Task: estimate the r²SCAN with spin–orbit coupling result for Rb₂Mn₃Se₄ (space group Ibam, No. 72).
Answer: magnetic anisotropy constant K 0.21 MJ/m³ and magnetic anisotropy energy (MAE) 0.11 meV per magnetic atom

Q: What does r²SCAN with spin–orbit coupling give for Ti₃Pd₃Pt₂ (space group Pmmm, No. 47)?
A: The magnetic anisotropy constant K is 0.48 MJ/m³ and the magnetic anisotropy energy (MAE) is 0.12 meV per magnetic atom.